| Compound | Space group | Functional | Result |
|---|---|---|---|
| Ba1 Fe1 La1 O4 | I4mm | r²SCAN+U | me* (∥ ab) 11 m_0; electron effective mass me* along the c direction 4.2 m_0 |
| Pr2 Rb3 Se6 Sm1 | C2/m | r²SCAN+rVV10 | me*[010] 0.47 m_0; electron effective mass along a 0.47 m_0; effective mass of electrons along the ab-plane normal 0.71 m_0 |
| C₃₀H₃₄ | P-1 | r²SCAN+rVV10 | electron effective mass along an axis tilted 10 degrees from [1−10] 1.4 m_0; electron effective mass in a direction tilted 31 degrees from the a axis 2.5 m_0 |
| CoPO4 | Pca21 | r²SCAN+U | electron effective mass along a 6.4 m_0; me*[010] 11 m_0; electron effective mass me* along the c direction 23 m_0 |
| Ca2 K3 O6 U1 | C2/m | r²SCAN+U | electron effective mass along an axis tilted 8 degrees from [10−1] 7.2 m_0; electron effective mass along an axis tilted 3 degrees from [101] 9.0 m_0; me*[010] 10 m_0 |
| Co1 Cr1 Mn1 O4 | Imma | r²SCAN+U | me*[010] 1.0 m_0; electron effective mass me* along the c direction 1.1 m_0; electron effective mass along a 1.2 m_0 |
| YTeBr | Pmmn | r²SCAN+rVV10 | me*[010] 0.79 m_0; electron effective mass along a 0.89 m_0; electron effective mass me* along the c direction 1.5 m_0 |
| iridarsenite (iridium diarsenide) | P2₁/c | DFT-r2SCAN | electron effective mass along a 0.89 m_0; me*[010] 1.4 m_0; effective mass of electrons along the ab-plane normal 2.1 m_0 |
| Br3 N1 Tb1 Y1 | C2/m | r²SCAN+rVV10 | me*[010] 0.78 m_0; electron effective mass in a direction tilted 15 degrees from the a axis 1.5 m_0; electron effective mass at 15° from c* 4.1 m_0 |
| PbUBr6 | C2/c | r²SCAN+rVV10 | effective mass of electrons in the [10−1] direction 16 m_0 |
| SnGe3Te4 | Pmn21 | r²SCAN+rVV10 | electron effective mass along a 0.31 m_0; me*[010] 0.44 m_0; electron effective mass me* along the c direction 0.60 m_0 |
| K2 O6 P1 V1 | P2₁/c | DFT-r2SCAN | electron effective mass along a direction 10° from [001] 29 m_0 |
| dicesium hexachloroplutonate (Cs₂PuCl₆) | P-3m1 | r²SCAN+rVV10 | me* (∥ ab) 25 m_0 |
| Ca1 Ge1 O8 P2 | C2/c | DFT-r2SCAN | me*[010] 0.51 m_0; me* (31° from a*) 0.88 m_0; electron effective mass along a direction 31° from [001] 0.96 m_0 |
| Cs1 F1 H1 | I4/mmm | r²SCAN+rVV10 | me* (∥ ab) 0.90 m_0; electron effective mass me* along the c direction 0.65 m_0 |
| C₁₃H₉NO₆ | P-1 | r²SCAN+rVV10 | electron effective mass along an axis tilted 23 degrees from [01−1] 4.7 m_0; electron effective mass along an axis tilted 14 degrees from [011] 14 m_0; me* (9° from a*) 50 m_0 |
| As2 Fe1 O8 Y1 | I-4m2 | r²SCAN+U | me* (∥ ab) 39 m_0; electron effective mass me* along the c direction 17 m_0 |
| bismuth tungstate (Bi₂WO₆) | Cmc2₁ | DFT-r2SCAN | electron effective mass me* along the c direction 0.65 m_0; me*[010] 2.1 m_0 |
| Mo1 O6 Ta1 Zn2 | P2₁/m | r²SCAN+U | electron effective mass along an axis tilted 5 degrees from [101] 0.78 m_0; electron effective mass along an axis tilted 5 degrees from [10−1] 1.5 m_0; me*[010] 1.7 m_0 |
| Ba3 Mg1 O9 Re2 | P-3m1 | DFT-r2SCAN | me* (∥ ab) 1.2 m_0; electron effective mass me* along the c direction 2.0 m_0 |
| monoclinic Li₆PS₅I | - | DFT-r2SCAN | me*[010] 0.45 m_0; me* perpendicular to that axis 0.46 m_0 |
| Cl7 In1 Y2 | Pnma | r²SCAN+rVV10 | me*[010] 0.87 m_0; electron effective mass me* along the c direction 1.9 m_0; electron effective mass along a 11 m_0 |
| Al1 Fr1 O8 S2 | P-3 | DFT-r2SCAN | me* (∥ ab) 0.47 m_0; electron effective mass me* along the c direction 0.58 m_0 |
| Ag3Cd2Cl8 | C2/m | r²SCAN+rVV10 | me*[010] 3.5 m_0; electron effective mass along an axis tilted 7 degrees from [101] 22 m_0 |
| Cr1 Na1 O5 V1 | C2/c | r²SCAN+U | electron effective mass me* along the c direction 0.11 m_0; effective mass of electrons normal to the (100) plane 7.6 m_0; me*[010] 13 m_0 |
| Hg1 Mg1 Te2 | P3m1 | r²SCAN+rVV10 | me* (∥ ab) 0.069 m_0; electron effective mass me* along the c direction 0.13 m_0 |
| K2 Mg1 Se6 Zr2 | C2/m | r²SCAN+rVV10 | me*[010] 0.60 m_0; electron effective mass in a direction tilted 8 degrees from the a axis 0.78 m_0; electron effective mass at 8° from c* 2.5 m_0 |
| Ca2 Ga1 In1 Se5 | Cmc2₁ | r²SCAN+rVV10 | electron effective mass along a 0.18 m_0; electron effective mass me* along the c direction 0.56 m_0; me*[010] 1.4 m_0 |
| Cl3 P1 Tl1 | P-1 | r²SCAN+rVV10 | electron effective mass along a 0.083 m_0; effective electron mass along a direction 2° from [010] 39 m_0 |
| Ba1 O8 Pb1 S2 | Pmc2₁ | DFT-r2SCAN | electron effective mass me* along the c direction 0.75 m_0; electron effective mass along a 0.81 m_0; me*[010] 4.8 m_0 |
| S3 V1 Y1 | Pnma | DFT-r2SCAN | electron effective mass along a 2.0 m_0; me*[010] 2.3 m_0; electron effective mass me* along the c direction 5.0 m_0 |
| RbAg3Cd(CN)6 | P312 | DFT-r2SCAN | me* (∥ ab) 0.52 m_0; electron effective mass me* along the c direction 2.5 m_0 |